Computed values

- Ti3InN2 [P63/mmc]: r²SCAN+D3(BJ) enthalpy of formation -1.51 eV/atom
- AgAuIn<sub>4</sub> [P4/nbm], superlattice with 1/1 periodicity: DFT (PBEsol) enthalpy of formation -0.13 eV/atom
- Cr<sub>2</sub>Rh<sub>9</sub>Pd [P4/mmm]: DFT (r2SCAN) enthalpy of formation -0.09 eV/atom
- FeS [I-4m2]: DFT (r2SCAN) enthalpy of formation -0.50 eV/atom; vs expt.: FeS (iron-rich pyrrhotite): formation enthalpy = -23.9 kcal/mol (298 K)
- TiWRu<sub>6</sub>Al<sub>4</sub> [Pmma], superlattice with 2/2 periodicity: DFT (PBEsol) enthalpy of formation -0.59 eV/atom
- Y<sub>2</sub>Rh<sub>3</sub>Al [R-3m]: LAK (remark: doubtful: it includes the strain energy of another functional's geometry) enthalpy of formation -0.91 eV/atom
- Zr<sub>3</sub>Co [Pnma]: DFT (r2SCAN) enthalpy of formation -0.12 eV/atom
- Rb2(NH2)Cl [Pnma]: r²SCAN+rVV10 enthalpy of formation -1.03 eV/atom
- BaFeBP2O9 [P-1]: r²SCAN+U enthalpy of formation -2.63 eV/atom
- CoFI [P2<sub>1</sub>/m]: r²SCAN+rVV10 enthalpy of formation -1.29 eV/atom
- Co2Au6Ni [Fmmm]: DFT (PBEsol) enthalpy of formation 0.14 eV/atom
- C<sub>14</sub>H<sub>10</sub>N<sub>2</sub>O<sub>4</sub>W [C2/c]: r²SCAN+rVV10 enthalpy of formation -0.22 eV/atom
- RuCoNi [C2/m]: r²SCAN+rVV10 (remark: doubtful: it includes the strain energy of another functional's geometry) enthalpy of formation 0.17 eV/atom
- BaCeTcN<sub>4</sub> [P2<sub>1</sub>/m]: DFT (r2SCAN) enthalpy of formation -0.97 eV/atom
- Hf6MoFe5 [Cmmm]: DFT (r2SCAN) enthalpy of formation -0.07 eV/atom
- Pt2Sn3Sb [Pn-3m]: DFT (r2SCAN) enthalpy of formation -0.36 eV/atom